DFT results

[PBE] PtNiGeSi (Pmc2_1, no. 26): unit cell volume (8 atoms) = 117.6 Å³, volume per atom = 14.70 Å³
[r²SCAN+rVV10] Ge5OSe4 (P2_1/c, no. 14): unit cell volume = 896.8 Å³, number of atoms in the cell = 40
[rVV10] SnSTe (P3m1, no. 156): unit cell volume = 336.0 Å³, number of formula units Z = 4
[r2SCAN] Y3InN (Pm-3m, no. 221): unit cell volume = 111.2 Å³, number of atoms in the cell = 5
[revTPSS] Nb2RuB2 (P4/mnc, no. 128): unit cell volume (Z = 4) = 234.4 Å³
[PET-MAD-S 1.6 (machine-learned potential)] Sc3AlN4 (C2/m, no. 12): unit cell volume = 169.0 Å³, number of formula units Z = 2, volume per atom = 10.56 Å³
[r2SCAN] NiCu3Ag2 (P-3m1, no. 164): unit cell volume = 80.10 Å³, number of formula units Z = 1, volume per atom = 13.35 Å³
[r²SCAN+rVV10] In2SiS5 (P2_1, no. 4): unit cell volume (16 atoms) = 382.6 Å³
[r2SCAN] Zn2HfGeO6 (R3): unit cell volume (hexagonal axes) = 315.0 Å³, number of atoms in the cell = 30, volume per atom = 10.50 Å³
[PBEsol] SmAuO2 (R-3m, no. 166): unit cell volume (hexagonal axes, 12 atoms) = 206.2 Å³
[r2SCAN] Ti2TaRh (P4/mmm, no. 123): unit cell volume (Z = 1) = 63.99 Å³
[PBEsol] Co4Si (I4/m, no. 87): unit cell volume (Z = 2) = 102.9 Å³